Formula, Space group, Theory, Remark, Magnetic moment [μB/formula unit]
Ga6Pt7Lu4, Im-3m, DFT-r2SCAN, -, 0.00
Eu2TiO4, I4/mmm, PBEsol+U, -, 13.90
Pt5ZnAl2, Cmmm, DFT-r2SCAN, -, 0.00
K2Tl2IrO6, C2/m, DFT-r2SCAN, -, 1.00
Zn2TeS, I-42d, r²SCANh, -, 0.00
Li3Ce3BeB2, P-62m, DFT-r2SCAN, -, 0.00
Bi4Sn2AuNi, Aea2, r²SCAN+rVV10, -, 0.00
Hf5Ta2C6O2, R-3m, DFT-r2SCAN, -, 0.00
LuGeSe3, P21/c, r²SCAN+D4, -, 0.00
EuCoGe3, I4mm, DFT-PBEsol, other calculations of this phase find no net moment, 6.65
MnLi2SiSe4, I-4, r²SCANh, -, 0.00
VKCl2F2, Cmmm, r²SCAN+U, -, 0.00
NiPt2CoFe4, Cm, DFT-PBEsol, another spin order may be lower, 13.63
Ni2KSe3, R-3m, DFT-r2SCAN, -, 0.00
Li2MgSiS4, I-4, DFT-r2SCAN, -, 0.00
YMnCuGe2, I-4m2, DFT-r2SCAN, -, 3.69